pyrochlore cadmium pyrotantalate | Boltzmann equation in the hybrid HSE06 | κC/(κP + κC) at 300 K (phonon BTE, HSE06): 45.27 % | κL,max/κL,min at 300 K (HSE06, BTE): 1.00 | lowest directional lattice thermal conductivity at 300 K from the Boltzmann transport equation with HSE06: 1.96 W/m·K | mean relative phonon linewidth at 300 K (BTE, HSE06): 7.12 % | orientation-averaged phonon thermal conductivity at 300 K calculated with the HSE06 hybrid functional: 1.96 W/m·K
CuIn2Se3I [Cm] | Boltzmann equation in the hybrid HSE06 | κC/(κP + κC) at 300 K (phonon BTE, HSE06): 2.96 % | κL,max/κL,min at 300 K (HSE06, BTE): 2.21 | lowest directional lattice thermal conductivity at 300 K from the Boltzmann transport equation with HSE06: 1.63 W/m·K | mean relative phonon linewidth at 300 K (BTE, HSE06): 2.92 % | orientation-averaged phonon thermal conductivity at 300 K calculated with the HSE06 hybrid functional: 2.45 W/m·K
Eu3Si6O9N4 [P3, No. 143] | Boltzmann equation in the hybrid HSE06 | κC/(κP + κC) at 300 K (phonon BTE, HSE06): 19.98 % | average frequency-normalised phonon broadening at 300 K at the HSE06 level: 2.9 %
dolomite-type barium titanium borate | Boltzmann equation in the hybrid HSE06 | κC/(κP + κC) at 300 K (phonon BTE, HSE06): 13.37 % | κL,max/κL,min at 300 K (HSE06, BTE): 3.23 | lowest directional lattice thermal conductivity at 300 K from the Boltzmann transport equation with HSE06: 1.30 W/m·K | average frequency-normalised phonon broadening at 300 K at the HSE06 level: 3.6 % | mean phonon thermal conductivity at 300 K from Boltzmann transport with the HSE06 hybrid functional: 3.24 W/m·K
TiSn3O8 [Immm] | Boltzmann equation in the hybrid HSE06 | κC/(κP + κC) at 300 K (phonon BTE, HSE06): 2.00 % | κL,max/κL,min at 300 K (HSE06, BTE): 1.50 | smallest principal value of the lattice thermal conductivity tensor at 300 K (HSE06): 17.3 W/m·K | mean relative phonon linewidth at 300 K (BTE, HSE06): 1.40 % | mean phonon thermal conductivity at 300 K from Boltzmann transport with the HSE06 hybrid functional: 20.95 W/m·K
WMoO4 [P-1, No. 2] | Boltzmann equation in the hybrid HSE06 | κC/(κP + κC) at 300 K (phonon BTE, HSE06): 0.84 % | mean relative phonon linewidth at 300 K (BTE, HSE06): 0.77 %